Formula; Space group; Functional; Energy above the convex hull [meV/atom]; Cohesive energy of the solid [eV per atom]; DOS at the Fermi level [per eV per atom]; γ_band [mJ/(mol K²)]; Volumetric mass density [g/cm3]
Y2ScRh5B2; P4/mbm; DFT-r2SCAN; 0.0; 6.07; 0.33; 7.9; 8.49